Formula, Symmetry, Theory, Remark, Net moment [μB/formula unit]
MnNi4, C2/m, PBEsol, another spin order may be lower, 1.72
LiCo2SnO6, C2/m, PBE, -, 1.0